Calculated properties

At the PBEsol level, NaCl-type RbBr (under 4.5 GPa) (remark: doubtful) shows a mean linear thermal expansivity at room temperature of 13.43 ppm/K and a Grüneisen parameter at room temperature of 1.140. Measurements on RbBr (Fm-3m) at ambient pressure find a Grüneisen parameter of 1.47 (300 K). Measurements on RbBr (NaCl structure, Fm-3m) at ambient pressure find a linear thermal expansion coefficient of 39 10⁻⁶/K (300 K, X-ray diffraction).